Within r²SCAN, AuRu6Nb5 (Immm) is found to have an unscreened Drude plasma energy of 2.65 eV, a minimum principal-axis bare plasma energy ħω_p,min of 2.45 eV, a ħω of the lowest plasmon of 13.46 eV, a solar absorptance of an opaque sample of 39 %, a fraction of daylight transmitted by a 10-nm-thick film of 10 % and a width of the hyperbolic frequency range of 0.00 eV. Within r²SCAN, AuCu2Pd5 (I4/mmm) is found to have an unscreened Drude plasma energy of 5.88 eV, a minimum principal-axis bare plasma energy ħω_p,min of 5.74 eV, a −ε′/ε″ (633 nm) of 0.70, a solar absorptance of an opaque sample of 29 %, a fraction of daylight transmitted by a 10-nm-thick film of 26 % and a width of the hyperbolic frequency range of 0.00 eV. SrGeN (P4/nmm) was studied in r²SCAN, where its unscreened Drude plasma energy equals 5.09 eV, its minimum principal-axis bare plasma energy ħω_p,min equals 1.84 eV, its ħω of the lowest plasmon equals 2.77 eV, its transparency window width above the plasmon energy equals 0.00 eV and its solar absorptance of an opaque sample equals 42 %. Within r²SCAN, La2Ni2Ag (P4/mbm) is found to have an unscreened Drude plasma energy of 3.33 eV, a minimum principal-axis bare plasma energy ħω_p,min of 3.28 eV, a ħω of the lowest plasmon of 10.97 eV, a −ε′/ε″ (633 nm) of 0.32, a solar absorptance of an opaque sample of 38 % and a fraction of daylight transmitted by a 10-nm-thick film of 25 %. Pd4LaSb2 (P4_2/mnm) was studied in r²SCAN, where its unscreened Drude plasma energy equals 3.52 eV, its minimum principal-axis bare plasma energy ħω_p,min equals 2.84 eV, its ħω of the lowest plasmon equals 12.83 eV, its −ε′/ε″ (633 nm) equals 0.16, its solar absorptance of an opaque sample equals 44 % and its fraction of daylight transmitted by a 10-nm-thick film equals 30 %. ε-Ni3N was studied in r²SCAN, where its unscreened Drude plasma energy equals 3.03 eV, its minimum principal-axis bare plasma energy ħω_p,min equals 2.56 eV, its ħω of the lowest plasmon equals 14.43 eV, its −ε′/ε″ (633 nm) equals 0.05, its solar absorptance of an opaque sample equals 44 % and its fraction of daylight transmitted by a 10-nm-thick film equals 23 %. Ca2Zn5Al (Cmcm) was studied in r²SCAN, where its unscreened Drude plasma energy equals 4.22 eV, its minimum principal-axis bare plasma energy ħω_p,min equals 3.33 eV, its ħω of the lowest plasmon equals 12.07 eV, its −ε′/ε″ (633 nm) equals 0.82, its solar absorptance of an opaque sample equals 29 % and its fraction of daylight transmitted by a 10-nm-thick film equals 31 %. Within r²SCAN, Ga2AgPd3 (P4/mmm) is found to have an unscreened Drude plasma energy of 6.73 eV, a minimum principal-axis bare plasma energy ħω_p,min of 6.49 eV, a ħω of the lowest plasmon of 11.73 eV, a −ε′/ε″ (633 nm) of 0.72, a solar absorptance of an opaque sample of 32 % and a fraction of daylight transmitted by a 10-nm-thick film of 37 %. Hf4SrSe8 (R-3m) was studied in r²SCAN+rVV10, where its unscreened Drude plasma energy equals 3.02 eV, its minimum principal-axis bare plasma energy ħω_p,min equals 0.98 eV, its ħω of the lowest plasmon equals 1.34 eV, its transparency window width above the plasmon energy equals 0.68 eV, its solar absorptance of an opaque sample equals 66 % and its fraction of daylight transmitted by a 10-nm-thick film equals 55 %. Within r²SCAN, GaMgLa (Pnma) is found to have an unscreened Drude plasma energy of 1.65 eV, a minimum principal-axis bare plasma energy ħω_p,min of 1.43 eV, a ħω of the lowest plasmon of 12.12 eV, a −ε′/ε″ (633 nm) of 0.01, a solar absorptance of an opaque sample of 41 % and a fraction of daylight transmitted by a 10-nm-thick film of 21 %. SnZn3Au4La2 (P-4m2) was studied in r²SCAN, where its unscreened Drude plasma energy equals 4.02 eV, its minimum principal-axis bare plasma energy ħω_p,min equals 2.53 eV, its ħω of the lowest plasmon equals 11.34 eV, its −ε′/ε″ (633 nm) equals 0.70, its solar absorptance of an opaque sample equals 35 % and its fraction of daylight transmitted by a 10-nm-thick film equals 33 %. Al4Ga5Zn (C2/m) was studied in r²SCAN, where its unscreened Drude plasma energy equals 8.46 eV, its minimum principal-axis bare plasma energy ħω_p,min equals 7.44 eV, its ħω of the lowest plasmon equals 14.13 eV, its −ε′/ε″ (633 nm) equals 1.0, its solar absorptance of an opaque sample equals 16 % and its fraction of daylight transmitted by a 10-nm-thick film equals 8 %.